Simulation summary

Within MS2, orthorhombic GeS2 in Fdd2 (remark: it relaxed far from the starting structure) is found to have a volume of the unit cell (Z = 24) of 2035 Å³ and a volume per atom of 28.27 Å³.
Li2CdSiTe4 in I-4 was studied in DFT-PBE, where its volume of the unit cell equals 506.8 Å³ and its number of formula units Z equals 2.
M-carbon (C) in C2/m was studied in GFN1-xTB (tight binding), where its cell volume V (16 atoms) equals 93.07 Å³ and its volume per atom equals 5.817 Å³.
ScZn2SbO6 in R3 was studied in DFT (LDA), where its conventional cell volume (hexagonal axes, 30 atoms) equals 326.7 Å³.
Within PET-OMat-S (machine-learned potential), In2PAs in P-4m2 is found to have a volume of the conventional unit cell of 112.1 Å³ and a number of formula units Z of 1.
Within DFT (r2SCAN), YZrSn2 in Pm is found to have a conventional cell volume of 100.6 Å³ and a number of formula units Z of 1.
Ti2Mo6Al in C2/m was studied in DFT-PBEsol, where its unit-cell volume equals 275.2 Å³ and its number of formula units Z equals 2.
Within rigid-ion Morse (force field), Sr2CaMgO4 in I-4m2 is found to have a unit-cell volume (16 atoms) of 231.4 Å³ and a volume per atom of 14.46 Å³.
Within DFT (r2SCAN), Zn2Pb2SSe3 in P3m1 is found to have a volume of the unit cell of 230.1 Å³ and a number of atoms in the cell of 8.
Ba2CuAuO4 in C2/m was studied in hybrid DFT (HSE06), where its unit cell volume equals 276.2 Å³, its number of atoms in the cell equals 16 and its volume per atom equals 17.27 Å³.
CuTe (copper monotelluride) in Cmcm was studied in DFT (r2SCAN), where its cell volume V (24 atoms) equals 588.7 Å³ and its volume per atom equals 24.53 Å³.
Within DFT (LDA), BaPbHf2O6 in Fm-3m is found to have a volume of the unit cell (Z = 4) of 549.1 Å³ and a volume per atom of 13.73 Å³.